{"compound": "(101) Ga2TeSe2 surface", "space_group": "I4_1md, tetragonal", "method": "r2SCAN+rVV10", "remark": "may be polar", "surface energy [J/m²]": 0.60}
{"compound": "CsMnC3N3", "space_group": "Fm-3m, cubic", "method": "DFT-LDA", "net magnetic moment [μB per atom]": 0.12}